First-principles data

Crystal, Space group, Theory, Vibrational entropy (50 K) [J/(mol K)], Vibrational entropy (100 K) [J/(mol K)], Vibrational entropy (200 K) [J/(mol K)], Vibrational entropy (298 K) [J/(mol K)], Vibrational entropy (600 K) [J/(mol K)], Vibrational entropy (1000 K) [J/(mol K)]
Mg6PdO8, Fm-3m, r2SCAN meta-GGA, 3, 27, 117, 212, 432, 614
Sr3CaIr2O9, P21/c, r2SCAN meta-GGA, 27, 96, 234, 345, 576, 760
NaAlP2S6, Fdd2, r2SCAN meta-GGA, 23, 76, 177, 255, 414, 537
BiZrO4, P-1, r2SCAN meta-GGA, 10.8, 36.0, 87.6, 131.4, 223.2, 297.0
YZn5, P6/mmm, r2SCAN meta-GGA, 25.2, 81.0, 166.8, 223.2, 325.2, 400.8
Sr3AgSbO6, R-3c, r2SCAN meta-GGA, 29, 89, 199, 285, 459, 595
K2NaInAs2, Ibam, r2SCAN+rVV10, 33.6, 96.0, 184.8, 241.8, 344.4, 420.6
PbFeO(BO3), Pnma, r2SCAN+U, 14.7, 42.0, 94.5, 138.6, 235.9, 317.8
Co3Ga4, R-3m, r2SCAN meta-GGA, 14.0, 60.9, 149.8, 212.8, 330.4, 418.6
Ba4AlSbO8, Cmmm, r2SCAN meta-GGA, 28, 95, 230, 336, 556, 728
YGaSi, Imma, r2SCAN meta-GGA, 8.4, 30.0, 66.9, 93.0, 142.8, 180.3
gamma-lithium orthothiophosphate (Li3PS4), -, r2SCAN meta-GGA, 16.0, 52.0, 126.4, 187.2, 313.6, 412.0
K2CuCl3, Pnma, r2SCAN+rVV10, 31.8, 91.2, 178.8, 234.6, 337.2, 413.4
Ti3Rh5, Pbam, r2SCAN meta-GGA, 18.4, 76.0, 180.8, 252.8, 387.2, 488.0
In2SiO5, Pnnm, r2SCAN meta-GGA, 10.4, 38.4, 96.8, 147.2, 261.6, 356.8
RbErO2, R-3m, r2SCAN meta-GGA, 11.6, 35.6, 78.8, 111.2, 175.6, 225.6